Calculated properties

When chalcopyrite CuBS2 is calculated with an independent-particle absorption spectrum (r2SCAN+rVV10, shifted to HSE06's gap), the theoretical height of the onset of absorption above the band gap is 0.60 eV, the birefringence at 589 nm is 0.039 and the refractive index at 589 nm is 2.83. When alpha-CoNaO2 is calculated with PBEsol (remark: doubtful), the mean electronic relative permittivity is 8.170 and the long-wavelength refractive index (mean over directions) is 2.858. We ran r²SCAN on CuRhGe (P4/nmm) and found that its field gradient Vzz (Rh) is -0.20 ×10²¹ V/m², its field gradient's asymmetry (Rh) is 0.00, its field gradient Vzz (Cu) is 0.52 ×10²¹ V/m², its field gradient's asymmetry (Cu) is 0.00, its quadrupole coupling size (Cu) is 2.75 MHz and its highest NQR line (Cu) is 1.38 MHz. When TaSrO3 (Imma) is calculated with r2SCAN+rVV10, the density of states within about 0.4 eV of the Fermi level is 0.233 states/eV per atom. We ran r2SCAN+rVV10 on AlBiSeCl4 (I-4) and found that its field gradient Vzz (Bi) is -25.7 ×10²¹ V/m², its field gradient's asymmetry (Bi) is 0.23, its quadrupole coupling size (Bi) is 262 MHz, its highest NQR line (Bi) is 43.5 MHz, its field gradient Vzz (Al) is -1.13 ×10²¹ V/m² and its field gradient's asymmetry (Al) is 0.87. We ran r²SCAN on Tb2Li3SbS6 (C2/m) and found that its hole mass (at 5° from a) is 0.55 m_e, its hole mass (at 5° from the normal to the ab plane) is 1.1 m_e and its hole mass (along b) is 1.6 m_e. When the junction between ZnO and Zn0.8125Mg0.1875O on GaN(0001) is calculated with HSE06 + spin-orbit coupling (remark: this method failed a lab check: barrier for holes), the hole barrier from the first layer into the second is 0.137 eV. When LiNaTe (Pnma) is calculated with r2SCAN+rVV10 shifted to the HSE06 gap, the refractive index at long wavelengths is 2.26, the electronic permittivity is 5.09, the refractive index at 589 nm is 2.40, the birefringence at long wavelengths is 0.010, the birefringence at 589 nm is 0.019 and the Abbe number is 11.